KTl₂MoF₆ in Fm3̄m, no. 225 / HSE06 / calculated band-gap energy 2.33 eV
WCr₂Al in Fm3̄m, no. 225 / r2SCAN / imaginary part of the interband dielectric function at 3 eV 39 / imaginary part of the interband dielectric function at 5 eV 12
Au₂P₃ in C2/m, no. 12, electrons / HSE06 + spin-orbit coupling / maximum S²σ/τ at 300 K 1.6 ×10¹⁰ W/(m K² s) / maximum S²σ/τ at 600 K 5.1 ×10¹⁰ W/(m K² s) / maximum S²σ/τ at 900 K 15 ×10¹⁰ W/(m K² s)
ThGa2 in I41/amd, electrons / HSE06 + spin-orbit coupling / Seebeck coefficient S at T = 600 K and doping concentration 1e+18 cm⁻³ -5 μV/K / Seebeck coefficient S at T = 600 K and doping concentration 1e+19 cm⁻³ -15 μV/K / Seebeck coefficient S at T = 600 K and doping concentration 1e+20 cm⁻³ -97 μV/K / Seebeck coefficient S at T = 600 K and doping concentration 1e+21 cm⁻³ -102 μV/K